LaHg2Cd (space group Fm-3m) by r2SCAN → wavelength (dip in reflectance) 470 nm, reflectance (dip in reflectance) 46 %
ScCmO4 (space group #123) by r2SCAN → wavelength (dip in reflectance) 410 nm, reflectance (dip in reflectance) 13 %